{"compound": "Fe7Pt6", "space_group": "R-3m", "system": "interstitial Si", "method": "r²SCAN", "Si binding energy (one added atom) [eV]": -0.68, "relaxation volume Ω_rel of an interstitial silicon atom [Å³]": 20.8, "M_tot(host cell + one Si atom) − M_tot(host cell) [μB]": -0.57}